DFT results

r2SCAN meta-GGA run on orthorhombic chrome carbide (Cr3C2) (Cmcm) finished: energy above hull = 27 meV/atom, cohesive energy = 5.12 eV/atom, states at Fermi level = 0.40 per eV per atom, unenhanced Sommerfeld coefficient = 4.65 mJ/(mol K²), density = 6.54 g/cm³; vs experiment: Cr3C2 (Pnma): cohesive energy 5.59 eV per atom (from measured formation heat and elemental cohesive energies), density 6.74 g/cm³ (X-ray)
r2SCAN meta-GGA run on hexagonal Tm2Ni12P7 (P-6) finished: energy above hull = 0.0 meV/atom, states at Fermi level = 0.47 per eV per atom, unenhanced Sommerfeld coefficient = 23.5 mJ/(mol K²), density = 8.27 g/cm³
r2SCAN meta-GGA run on tetragonal Pt9Zn2In (P4/mmm) finished: energy above hull = 6 meV/atom, cohesive energy = 5.09 eV/atom, states at Fermi level = 0.79 per eV per atom, unenhanced Sommerfeld coefficient = 22.2 mJ/(mol K²), density = 18.17 g/cm³, formation energy with spin-orbit coupling = -0.350 eV/atom
PBEsol+DMFT at 600 K with a fixed double counting run on Ni7S16 (R-3), double counting: fixed, kelvin: 600 finished: magnetic ions' share of the states at the poorer edge of the gap by DMFT, taken as 0 if there is no gap or a wide band sets it = 0.00 %, electronic heat capacity coefficient by DMFT = 71 mJ/(mol K²)